Sc8CAs3Se4 in R-3m by r2SCAN meta-GGA → ωp 3.69 eV, Fermi-surface rms average of vF 5.17 ×10⁵ m/s, resistivity–mean free path product (ρλ) 19.3 ×10⁻¹⁶ Ω m², smallest principal plasma frequency 3.35 eV, largest principal value of ωp 3.84 eV, resistivity–mean free path product along the best axis 17.8 ×10⁻¹⁶ Ω m²
KBeAsO4 in I-4 by r2SCAN meta-GGA → average QTAIM atomic volume of K 18.4 Å3, average QTAIM atomic volume of Be 1.4 Å3, average QTAIM atomic volume of As 7.8 Å3, average QTAIM atomic volume of O 16.7 Å3
Ni3N in P6_322, under uniaxial strain of +1% in the [1-100] direction by PBEsol+DMFT → max. long-lived d moment (PM state) 0.107 μB, largest instantaneous d-shell moment m_inst 1.073 μB, quasiparticle mass renormalisation 1.547
K3Zr(SO4)F5·H2O in P2_1/c by r2SCAN meta-GGA → Vzz(Zr) -7.00 ×10²¹ V/m², EFG asymmetry parameter η at the Zr site 0.96, abs(CQ) for Zr 29.8 MHz, highest ν_NQR(Zr) 7.93 MHz, Vzz(S) 2.79 ×10²¹ V/m², EFG asymmetry parameter η at the S site 0.85
Ba6Pb2NF in Fm-3m by r2SCAN+rVV10 → interband imaginary permittivity ε″ at 3 eV 11, interband imaginary permittivity ε″ at 5 eV 4.3
Ca3Ni7B2 in R-3m by r2SCAN+SOC (remark: The undoped crystal's own electrons and holes change the coefficient by 10 μV/K or more up to 10²¹ per cm³ at 300 K, up to 10²¹ at 600 K and up to 10²¹ at 900 K, and the second set's often at heavier doping and lower temperature too. Those values, of which some even have their sign reversed, hang on the overlap, and on giving electrons and holes the same relaxation time. r2SCAN can close a real gap. HSE06 gives these bands no gap) → Sa (undoped, 300 K) -17 μV K⁻¹, Sa (undoped, 600 K) -18 μV K⁻¹, Sa (undoped, 900 K) -13 μV K⁻¹, thermoelectric power of the undoped crystal parallel to the c axis at 300 K -21 μV K⁻¹, thermoelectric power of the undoped crystal parallel to the c axis at 600 K -29 μV K⁻¹, thermoelectric power of the undoped crystal parallel to the c axis at 900 K -26 μV K⁻¹
Ta5CrMn4 in P4/mmm by r2SCAN meta-GGA → R at λ = 450 nm 59 %, R at λ = 550 nm 57 %, R at λ = 633 nm 56 %, R at λ = 650 nm 56 %
IrPTe in Pbca, Se_P by HSE06 hybrid DFT (remark: further charges may be stable) → (+1/0) CTL above the VBM 1.39 eV, (+1/0) CTL below the CBM 0.13 eV
MgCoIr in Cmcm by GGA-PBEsol → maximum on-site magnetic moment 0.80 μB, net magnetization 0.00 T, absolute spin polarisation at the Fermi level 0.00 %, energy by which FM order is favored over the best competing order -12 meV per magnetic atom
Al2O3(0001) (R-3c)/Tm2O2S(0001) (P-3m1) interface by r2SCAN+rVV10 with HSE06 band edges (remark: 4f levels left out) → VBO (Al2O3 − Tm2O2S) -2.69 eV, CBO (Al2O3 − Tm2O2S) 1.38 eV
Cu7Zr16N16Se12 in Pm by r2SCAN meta-GGA → shear modulus μ 60 GPa, Young's modulus E 157 GPa
VWMnCo9 in R3m by r2SCAN meta-GGA → average volume per atom 11 Å3/atom
(11-20) CaMgCu2P2 surface in P-3m1, 3.9 Å thick by r2SCAN+D4 → CBM depth below vacuum 3.5 eV
Rb4H3Cl in Cmmm by r2SCAN+rVV10 → density-of-states mass of conduction electrons 0.95 m_e, Nc at 300 K 2.3e+19 cm⁻³, energy offset of the second conduction band from the first 0.28 eV, mh 1.4 m_e, DOS effective mass m*_DOS (holes) 2.2 m_e, hole effective density of states (Nv) at 300 K 8.3e+19 cm⁻³
C6H5K2NaO7 in P-1, N_O, 2i, frac. coords. 0.41 0.09 0.2, atomic μ fixed by the host's decomposition phases by r2SCAN+rVV10 with HSE06 band edges → energy of formation for net charge +1 with the electron chemical potential at the VBM 0.05 eV, energy of formation for net charge 0 with the electron chemical potential at the VBM 2.40 eV, energy of formation for net charge -1 with the electron chemical potential at the VBM 6.03 eV
Sn2PbSi in I-42d, under uniaxial strain of +1% in the [110] direction by GGA-PBEsol → lowest q = 0 optical phonon frequency ν_opt (minus sign if imaginary) 29.06 cm-1